- monoclinic LiBiO2 (C2/c, no. 15): r²SCAN+rVV10 cell volume V (Z = 4) 235.5 Å³
- CdZn15Nb8N24 (P1): r²SCANh conventional cell volume 608.6 Å³, number of atoms in the cell 48
- cubic CoNi3Si8 (Pm-3m, no. 221): DFT (PBE) unit-cell volume 158.1 Å³, number of formula units Z 1
- CaY3Si4 (Pmmn): DFT (r2SCAN) volume of the conventional unit cell 354.2 Å³, number of atoms in the cell 16